At the r2SCAN meta-GGA level, LaB3O6 (space group C2/c) (at 600 K) shows a median speed (heat carriers along the best direction) of 3.2 km/s and a median lifetime (heat carriers along the best direction) of 0.57 ps.
At the r2SCAN+U shifted to the HSE06 gap level, Ba3Mo2O2(PO4)4 (space group #2) shows an onset of direct absorption at 1 per μm of 3.06 eV, a calculated onset above band gap of 0.25 eV, an onset of direct absorption at 10 per μm of 4.37 eV, a direct absorption at 589 nm of 0.00 per μm and an efficiency of an ideal solar cell 0.5 μm thick by direct absorption of 2.2 %.
According to r2SCAN meta-GGA, sulvanite Cu3NbS4 (space group P-43m) has a cohesive energy of 4.45 eV per atom.
According to r2SCAN + SOC, electrons in zircon-type LuVO4 (space group I41/amd) has a Seebeck coefficient at 300 K (doping 1e+18 per cm³) of -517 μV/K, a Seebeck coefficient at 300 K (doping 1e+19 per cm³) of -321 μV/K, a Seebeck coefficient at 300 K (doping 1e+20 per cm³) of -142 μV/K and a Seebeck coefficient at 300 K (doping 1e+21 per cm³) of -38 μV/K.